First-principles data

- GePb4S5 (space group I4): r2SCAN shifted to the HSE06 gap+SOC static refractive index n(0) 4.22, optical permittivity ε_opt 17.8, n(589 nm) 4.45, Δn (long-wavelength limit) 0.311, 589 nm birefringence 0.311, photon energy at which the direct absorption coefficient reaches 1 μm⁻¹ 0.58 eV
- MgNi6Sc5 (space group Immm): DFT (r2SCAN) reflectivity (450 nm) 37 %, reflectivity (550 nm) 35 %, reflectivity (633 nm) 46 %, reflectivity (650 nm) 48 %
- zinc-blende AsIn, Zn_i center: hybrid DFT (HSE06) (+/2+) CTL above the VBM 0.41 eV, (+/2+) CTL below the CBM 0.01 eV, (0/+) CTL above the VBM 0.43 eV, (0/+) CTL below the CBM 0.00 eV
- AgInPt2 (space group Cmmm): DFT (r2SCAN) C_abs/V of a small sphere in water (400–700 nm) 18 μm²/μm³, C_abs/V of a small sphere in water (700–1350 nm) 5.2 μm²/μm³
- Y3CuSnS7 (space group P63): DFT (r2SCAN) (remark: signs depend on the cell's orientation) piezo constant e14 -0.08 C/m², piezo constant e15 -0.17 C/m², piezo constant e31 -0.07 C/m², piezo constant e33 0.86 C/m²
- C10H12Nd2O14 (space group P-1): r2SCAN+rVV10 effective hole mass along a direction 17° from the a axis 2.7 mₑ, hole effective mass along a direction 20° from [110] 7.1 mₑ
- CuGa8 (space group I4/mmm): DFT (r2SCAN) C_abs/V of a small sphere in water (400–700 nm) 2.5 μm²/μm³, C_abs/V of a small sphere in water (700–1350 nm) 0.67 μm²/μm³
- HfSn2S6 (space group P-31m): r2SCAN+D3(BJ) elastic stiffness c33 29.74 GPa, elastic stiffness c44 8.11 GPa, Poisson's ratio (Voigt–Reuss–Hill average) 0.252
- TiGaAl (space group I41/amd): DFT (r2SCAN) main component Vzz of the EFG tensor at Ti -1.53 ×10²¹ V/m², Ti quadrupolar asymmetry parameter ηQ 0.65, Ti quadrupolar coupling constant CQ (absolute value) 9.13 MHz, position of the highest-frequency peak in the titanium NQR spectrum 1.87 MHz, main component Vzz of the EFG tensor at Ga 8.47 ×10²¹ V/m², Ga quadrupolar asymmetry parameter ηQ 0.01
- half-Heusler NiSbSc, Te_Sb center: hybrid DFT (HSE06) (remark: further charges may be stable) (0/+) CTL above the VBM 0.37 eV, (0/+) CTL below the CBM 0.03 eV
- Gd2OsB6 (space group Pbam): DFT (r2SCAN) density of states at the Fermi level 0.054 per eV per atom
- PdAuSn4 (space group P4/mmm): hybrid DFT (HSE06) lowest optical phonon frequency at Γ (imaginary shown as negative) 32.56 cm⁻¹
- NOSb (space group Cc): DFT (PBEsol) static relative permittivity 8.1
- N2NbZr (space group P4/mmm), anion: N: DFT (r2SCAN) ΔE_hydrolysis (to NH3) -1.51 eV per H₂O
- Pb3Zn3V2TeO14 (space group P321): DFT (r2SCAN) rate of change of the band gap with pressure -36.0 meV/GPa, computed dE_g/d ln V 2.37 eV, bulk modulus 65.9 GPa
- B2Ba2S6Sr (space group C2/m): r2SCAN+rVV10 volume 24.8 Å³/atom
- CrNbSn4 (space group F222): DFT (PBEsol) density ρ 8.37 g/cm3, energy above the convex hull of competing phases 60 meV/atom, D(EF) 0.59 per eV per atom
- Hf5Si4 (space group P41212), (101) surface: DFT (r2SCAN) surface energy per unit area 1.99 J m-2
- SrAu4Al8Si (space group P4mm): DFT (r2SCAN) elastic constant C11 171 GPa, elastic constant C12 56.1 GPa, elastic constant C13 79.0 GPa, elastic constant C33 157 GPa, elastic constant C44 57.9 GPa, elastic constant C66 38.6 GPa
- LiOsSiTa (space group F-43m): MS2 formation energy per atom -0.36 eV per atom
- Sc5As4Se (space group Immm), (010) surface, 5.4 Å film: rev-vdW-DF2 (remark: doubtful: it includes the strain energy of another functional's geometry) surface energy per unit area 0.84 J m-2
- O9Te2V2 (space group P2_1/c), C_O center, 4e (0.19, 0.64, 0.95), under optimal growth conditions for forming this defect: r2SCAN with HSE06 band edges (remark: further charges may be stable) defect formation energy of the +1 charge state for EF at the valence band edge 3.80 eV, defect formation energy of the 0 charge state for EF at the valence band edge 6.87 eV, defect formation energy of the -1 charge state for EF at the valence band edge 9.43 eV
- GeTa (space group I4_1/amd): PET-MAD-S 1.6 (machine-learned potential) (remark: doubtful: it relaxed to a cell whose proportions differ from the given one's by over 8%) volume 16.7 Å³/atom
- CaPSbSrZn (space group Cmc2_1), at a temperature of 600 K: r2SCAN+rVV10 50% thermal conductivity accumulation frequency at 100 nm grain size 47 cm⁻¹, 90% thermal conductivity accumulation frequency at 100 nm grain size 148 cm⁻¹